* BaSiO3 (P212121): r2SCAN elastic stiffness C44 20.0 GPa, elastic stiffness C55 29.8 GPa, elastic stiffness C66 47.5 GPa
* strontium selenogallate (No. 66): r2SCAN and r2SCAN+rVV10 static relative permittivity 9.7
* Sr$_{2}$GaSbTe$_{5}$ (No. 36): r2SCAN+rVV10 unsigned quadrupole coupling constant (QCC) of Sb 84.0 MHz, highest NQR transition frequency for Sb 25.1 MHz
* CsThSe$_{2}$Cl (No. 11): r2SCAN+rVV10 distance between the nearest thorium and chlorine atoms 2.69 angstrom, distance between the nearest thorium and selenium atoms 2.85 angstrom, distance between the nearest cesium and chlorine atoms 3.41 angstrom